r2SCAN meta-GGA gives yttrium sesquicarbide (Y₂C₃) (C2/m, No. 12) a volume of the conventional unit cell of 140.5 Å³, a number of formula units Z of 2 and a volume per atom of 14.05 Å³.